Ga2MgBa2P4 (space group C2/m), lithium on the magnesium site
functional: r2SCAN with HSE06 band edges
transition level above valence band (+1/-1): 0.59 eV
transition level below conduction band (+1/-1): 0.33 eV

CuRb4CsO2Se (space group P4/mmm)
functional: r2SCAN+rVV10
mean Bader basin volume (Cs): 34.2 Å³
mean Bader basin volume (Rb): 29.3 Å³
mean Bader basin volume (Cu): 30.0 Å³
mean Bader basin volume (O): 17.2 Å³
mean Bader basin volume (Se): 51.0 Å³

NbK3Te4 (space group I-43m)
functional: HSE06
computed band gap: 1.58 eV

CdHg3S3Se (space group R3m)
functional: r2SCAN
lowest optical phonon at the zone centre (negative if imaginary): 17.37 cm⁻¹

CsNaCuAs (space group P21/m)
functional: r2SCAN with spin–orbit coupling
valence spin splitting: 0.00 meV
valence spin splitting coefficient α: 0.00 eV Å
conduction spin splitting: 0.00 meV
conduction spin splitting coefficient α: 0.00 eV Å

Au2AgBa5 (space group I4/mcm)
functional: r2SCAN
states at the Fermi level: 0.77 per eV per atom

HgNa2Se2 (space group I4/mmm), under biaxial strain of +1.6% in the (001) plane, other dimensions fixed
functional: PBEsol
computed band gap: 1.08 eV

YScNi2Al (space group Imm2)
functional: r2SCAN
shear modulus: 39.5 GPa
Young's modulus: 105 GPa
Poisson ratio: 0.33
density: 5.32 g/cm³
hydrostatic bulk modulus: 105 GPa
universal anisotropy index: 0.85